Computed values

According to DFT (PBEsol), Rb2ZnSe2 (Ibam) has a unit cell volume (20 atoms) of 627.7 Å³.
At the r2SCAN meta-GGA level, ScZrTa2N4 (P-3m1) shows a unit cell volume (8 atoms) of 88.00 Å³.